| Compound | Space group | Functional | Permittivity at 633 nm (ε1) | Permittivity at 633 nm (ε2) |
|---|---|---|---|---|
| Cs3Cu8Se6 | C2/m, no. 12 | r2SCAN | 8.1 | 2.5 |
| HfZn | Pm-3m, no. 221 | r2SCAN | 5.7 | 27 |
| Hf6BSb2 | P-62m | r2SCAN | 3.4 | 25 |
| Ho4CoCd | F-43m, no. 216 | r2SCAN | -0.18 | 18 |